DFT results

[r²SCAN] Y₂Pd₂Sn (space group C2/c): density of states at the Fermi energy = 0.40 per eV per atom
[r²SCAN+U+rVV10 shifted to the HSE06 gap] FeCl₂F₂ (space group Cmmm): static refractive index n(0) = 2.75, ε_∞ = 7.56, birefringence in the long-wavelength limit = 2.435, optical anisotropy Δn (589 nm) = 6.868, direct absorption edge (α = 1 μm⁻¹) = 1.82 eV, computed excess of the optical onset over the energy gap = 0.04 eV
[r²SCAN] zinc-blende SiGe (space group F-43m), P on Ge's site next to P on Ge's site, an ordered alloy (remark: P_Ge–P_Ge can rearrange into a lower defect): (2+/+) CTL above the VBM = 0.57 eV
[TM] BaAu₂AlSn (space group P4/nmm), pressure: 2 GPa: computed VBM–CBM gap = 0.00 eV
[r²SCAN] TiTaN (space group P3m1): plasma frequency ω_p = 3.37 eV, rms electron group velocity at E_F = 4.70 ×10⁵ m/s, ρλ = 21.8 ×10⁻¹⁶ Ω m², minimum plasma frequency = 3.13 eV, maximum plasma frequency = 3.79 eV, product of resistivity and electron mean free path along the most favourable axis = 18.4 ×10⁻¹⁶ Ω m²
[r²SCAN+rVV10] SrPrCuTe₃ (space group Cmcm): shortest Cu–Te distance = 2.65 Å, shortest Pr–Te distance = 3.14 Å, shortest Sr–Te distance = 3.33 Å
[r²SCAN+rVV10 with independent particles and HSE06's gap] CaMg₂H₆ (space group P4/mmm): Abbe value = 20.3, polarization anisotropy of the absorption onset = 2.11 eV, high-frequency dielectric constant ε_∞ in the independent-particle approximation = 3.40, theoretical maximum solar cell efficiency for a film 500 nm thick = 1.1 %, absorption coefficient at 589 nm = 0.00 per μm
[r²SCAN] CaMgPd₆ (space group P4/mmm): density of states at the Fermi energy = 0.84 per eV per atom
[HSE06] Au₂S (space group Pn3̄m), +1.6% axial strain in the [111] direction: a = 5.307 Å, volumetric mass density = 9.471 g cm⁻³, average nearest-neighbour interatomic distance = 2.298 Å, minimum first-shell coordination distance d_min of S = 2.297 Å, maximum first-shell S–neighbour separation r_max = 2.301 Å, ⟨ε_⊥⟩ = -0.734 % [experimental value: unstrained Au2S (Cu2O type, Pn-3m): a = 5.02 Å (metastable compound); unstrained Au2S (cubic, Pn-3m): density 11 g/cm³ (298 K)]
[r²SCAN+rVV10] Ti₆RuGa₂ (space group P6̄2m): volume = 16.2 Å^3/atom
[r²SCAN] Sc₅ZrRu₆ (space group Immm), 99Ru Mössbauer parameters: average isomer shift relative to Ru metal = -0.11 mm/s
[HSE06] La₂Ti₃O₉ (space group P1̄): computed VBM–CBM gap = 4.23 eV